Calculated properties

r²SCAN+rVV10 run on Y2Se3 (Pnma) finished: unit cell volume = 486.6 Å³, number of formula units Z = 4
r²SCAN run on Zr3Co (Cmcm) finished: conventional cell volume (16 atoms) = 318.9 Å³
r²SCAN+U run on Rb7Fe2F11 (C2/m) finished: conventional cell volume (Z = 4) = 1545 Å³
r²SCAN run on HfMo6S8 (R-3) finished: cell volume (hexagonal axes) = 781.2 Å³, number of formula units Z = 3, volume per atom = 17.36 Å³
PET-OMat-S (machine-learned potential) run on Zn4TeSSe2 (Pm) finished: cell volume = 193.4 Å³, number of formula units Z = 1
r²SCAN run on CsAgP2O6 (C2) finished: unit cell volume = 358.4 Å³, number of atoms in the cell = 20, volume per atom = 17.92 Å³
r²SCAN+U run on CsSrMoF6 (Imma) finished: volume of the conventional unit cell (36 atoms) = 676.4 Å³
r²SCAN run on DyTaO4 (C2/c) finished: unit cell volume = 293.5 Å³, number of atoms in the cell = 24, volume per atom = 12.23 Å³
PBEsol run on WRh3 (P63/mmc) finished: cell volume V (Z = 2) = 110.9 Å³
r²SCAN+U run on pyrochlore Mn2In2O7 finished: unit cell volume = 922.2 Å³, number of atoms in the cell = 88
PET-MAD-S 1.6 (machine-learned potential) run on TaAg3 (Pm-3m) finished: cell volume V (Z = 1) = 68.85 Å³
PET-OMat-S (machine-learned potential) run on Sr2NCl (R-3m) finished: unit cell volume (hexagonal axes, 12 atoms) = 282.9 Å³, volume per atom = 23.57 Å³
PBE run on Ti2Si (Fm-3m) finished: unit cell volume (12 atoms) = 212.6 Å³
HSE06 run on Hg4SeTe3 (P3m1) finished: unit-cell volume (8 atoms) = 271.2 Å³
r²SCAN+rVV10 run on Y3BiO4Se2 (Amm2) finished: unit-cell volume (Z = 2) = 351.5 Å³
mBEEF run on LaNiO6Cl (P312) (remark: not the ground state) finished: volume of the conventional unit cell = 106.8 Å³, number of formula units Z = 1, volume per atom = 11.86 Å³